Calculated properties

When MgTiO3 (magnesium titanium oxide) (I4/m) is calculated with SevenNet-0 (machine-learned potential), the volume of the conventional unit cell (Z = 8) is 569.8 Å³. When ScTa2C3 (scandium tantalum carbide) (Immm) is calculated with r2SCAN, the unit cell volume is 136.6 Å³, the number of atoms in the cell is 12 and the volume per atom is 11.38 Å³. When Lu2O2Se (P-3m1) is calculated with r2SCAN, the unit cell volume is 81.00 Å³ and the number of atoms in the cell is 5. We ran r2SCAN on Mg2Ag3Au4 (C2/m) and found that its volume of the unit cell (Z = 2) is 311.6 Å³ and its volume per atom is 17.31 Å³. When Al4C2SeS (I-4) is calculated with HSE06, the unit cell volume is 252.5 Å³, the number of formula units Z is 2 and the volume per atom is 15.78 Å³. We ran PBEsol on the Ir-Pt-Cu-Al compound IrPtCu2Al4 (P3m1) and found that its volume of the conventional unit cell (Z = 1) is 115.8 Å³. We ran r2SCAN on Zr3PtB3 (zirconium platinum boride) (Cmcm) and found that its volume of the conventional unit cell (Z = 4) is 378.8 Å³. We ran r2SCAN on the Gd-Pd compound GdPd3 (Pm-3m) and found that its unit cell volume (Z = 1) is 69.68 Å³. When Ga2TeS4 (C2/m) is calculated with HSE06+D3(BJ), the conventional cell volume (14 atoms) is 310.1 Å³ and the volume per atom is 22.15 Å³. We ran HISS on Zn3SeC3 (P-6m2) and found that its unit cell volume is 91.45 Å³ and its number of formula units Z is 1. When Cu2MgTiO4 (copper magnesium titanium oxide) (C2/m) is calculated with r2SCAN+U, the unit cell volume (16 atoms) is 182.2 Å³ and the volume per atom is 11.39 Å³. We ran EAM (force field) on TiMo2WFe8 (P3m1) and found that its cell volume (Z = 1) is 156.9 Å³ and its volume per atom is 13.07 Å³. When CuNi2O4 (copper nickel oxide) (Fd-3m) is calculated with PBEsol, the cell volume V (56 atoms) is 526.7 Å³. We ran r2SCAN+rVV10 on LiZr3Se6 (lithium zirconium selenide) (P-3m1) and found that its unit cell volume is 232.6 Å³ and its number of atoms in the cell is 10. We ran HSE06 on NaInGeS4 (I-4) and found that its cell volume V is 378.1 Å³ and its number of atoms in the cell is 14. We ran r2SCAN on Mn5Ge3N8 (P-4) and found that its conventional cell volume (16 atoms) is 185.1 Å³. When TlHgSnBr5 (thallium mercury tin bromide) (C2/c) is calculated with r2SCAN+rVV10, the volume of the conventional unit cell is 1127 Å³ and the number of atoms in the cell is 32. We ran rigid-ion Morse (force field) on CaMgO2 (calcium magnesium oxide) (R-3m) and found that its volume of the unit cell (hexagonal axes) is 138.5 Å³ and its number of atoms in the cell is 12. When the Hf-Zr-Ga compound HfZrGa (Fmmm) is calculated with r2SCAN, the cell volume V (Z = 8) is 478.1 Å³ and the volume per atom is 19.92 Å³. When CuPF6 (R-3) is calculated with r2SCAN, the volume of the conventional unit cell (hexagonal axes, Z = 3) is 280.3 Å³ and the volume per atom is 11.68 Å³. We ran r2SCAN+rVV10 on K2Se5 (P212121) and found that its unit cell volume is 812.0 Å³ and its number of formula units Z is 4. When PdPtGe2 (palladium platinum germanide) (P2_1/m) is calculated with r2SCAN, the unit-cell volume is 130.5 Å³ and the number of atoms in the cell is 8. When La2CuAu3In4 (P-4m2) is calculated with PBEsol, the unit cell volume (10 atoms) is 228.5 Å³ and the volume per atom is 22.85 Å³. When Ga2AlAsTeS2 (Cm) is calculated with MACE-MPA-0 (machine-learned potential), the volume of the conventional unit cell (Z = 2) is 349.3 Å³ and the volume per atom is 24.95 Å³. We ran r2SCAN on RbMg4BiAs2 (rubidium magnesium bismuth arsenide) (P4/mmm) and found that its unit cell volume (Z = 1) is 229.2 Å³. We ran r2SCAN on GaAl (P-1) and found that its cell volume is 66.28 Å³, its number of formula units Z is 2 and its volume per atom is 16.57 Å³. We ran PBEsol on Ti (Fm-3m) and found that its unit-cell volume is 66.72 Å³ and its number of atoms in the cell is 4. We ran SevenNet-l3i5 (machine-learned potential) on ordered Hf2Se0.5S0.5 (Amm2) and found that its unit cell volume is 243.1 Å³ and its number of atoms in the cell is 12. We ran rev-vdW-DF2 on C6H2B2Cl2Se4 (P-1) and found that its unit cell volume (16 atoms) is 307.5 Å³ and its volume per atom is 19.22 Å³. When the Co-Pd-Pt compound Co2Pd9Pt (P4/mmm) is calculated with r2SCAN, the volume of the conventional unit cell (Z = 1) is 174.1 Å³ and the volume per atom is 14.51 Å³. When CuCdGaS3 (copper cadmium gallium sulfide) (Cm) is calculated with r2SCAN+rVV10, the volume of the conventional unit cell (Z = 2) is 244.8 Å³ and the volume per atom is 20.40 Å³. When the Ti-Ru-Co-Al compound TiRuCoAl (F-43m) is calculated with PBEsol, the unit cell volume is 204.7 Å³ and the number of atoms in the cell is 16.